1. IrNiSr2O6 (space group I4/m): r2SCAN calculated bandgap energy 0.69 eV